We ran DFT (r2SCAN) on Ca2In in Pnma and found that its unit cell volume is 384.2 Å³ and its number of atoms in the cell is 12.

We ran DFT (r2SCAN) on lanthanum indium telluride (La4InTe3) in I4/mmm and found that its unit cell volume (16 atoms) is 555.6 Å³.